DFT results

Calculations on FeCoZn2 in P4mm with r²SCAN yield a nearest-neighbour Fe–Co distance of 2.41 Å, a nearest-neighbour Co–Zn distance of 2.54 Å and a nearest-neighbour Fe–Zn distance of 2.57 Å. Calculations on triclinic C11H9Cl2NO2 in P-1, triclinic with r2SCAN+rVV10 yield a nearest-neighbour C–H distance of 1.08 Å, a nearest-neighbour C–O distance of 1.21 Å, a nearest-neighbour C–N distance of 1.28 Å, a nearest-neighbour spacing d(C–C) of 1.38 Å and a nearest-neighbour C–Cl distance of 1.73 Å. Calculations on MnFeGa in I4mm with r²SCAN yield a nearest-neighbour Fe–Ga distance of 2.55 Å and a nearest-neighbour Mn–Fe distance of 2.58 Å. With r²SCAN, we obtain for orthorhombic Sc4PTe3 in Cmmm, orthorhombic a nearest-neighbour Sc–P distance of 2.58 Å and a nearest-neighbour Sc–Te distance of 2.89 Å. Calculations on rhombohedral Sc2Ag2Zn15 in R-3m, rhombohedral with r²SCAN yield a nearest-neighbour spacing d(Zn–Zn) of 2.48 Å, a nearest-neighbour Ag–Zn distance of 2.66 Å and a nearest-neighbour Sc–Ag distance of 3.02 Å. With r2SCAN+U+rVV10, we obtain for rhombohedral Na2PbNiCl6 in R3, rhombohedral a nearest-neighbour Ni–Cl distance of 2.42 Å, a nearest-neighbour Na–Cl distance of 2.69 Å and a nearest-neighbour Pb–Cl distance of 2.81 Å. With r²SCAN, we obtain for tetragonal Mn3FeIr12 in P4/mmm, tetragonal a nearest-neighbour Fe–Ir distance of 2.69 Å, a nearest-neighbour spacing d(Ir–Ir) of 2.69 Å and a nearest-neighbour Mn–Ir distance of 2.70 Å. Calculations on hexagonal PuMnGe in P63/mmc, hexagonal with r²SCAN yield a nearest-neighbour Mn–Ge distance of 2.62 Å and a nearest-neighbour Pu–Mn distance of 3.09 Å. Calculations on MnRh5In4 in P4/mmm with r²SCAN yield a nearest-neighbour Mn–Rh distance of 2.69 Å and a nearest-neighbour Rh–In distance of 2.73 Å. With r²SCAN, we obtain for triclinic BaCaBiAmO6 in P-1, triclinic a nearest-neighbour Am–O distance of 2.10 Å, a nearest-neighbour Bi–O distance of 2.27 Å, a nearest-neighbour Ca–O distance of 2.34 Å and a nearest-neighbour Ba–O distance of 2.65 Å. With r²SCAN, we obtain for Ag2PdAlF6 in P-1 a nearest-neighbour Al–F distance of 1.78 Å, a nearest-neighbour Pd–F distance of 2.15 Å and a nearest-neighbour Ag–F distance of 2.37 Å. Calculations on cubic CrMnCoGa in F-43m, cubic with r²SCAN yield a nearest-neighbour Cr–Ga distance of 2.56 Å, a nearest-neighbour Cr–Mn distance of 2.56 Å and a nearest-neighbour Mn–Co distance of 2.56 Å.